Calculated properties

## As2 Ge2 Hg1 P2 Zn1 (P1)
DFT (LDA) results
energy of mixing from ZnGePAs and HgGePAs in the Cc structure: 6.744 meV/atom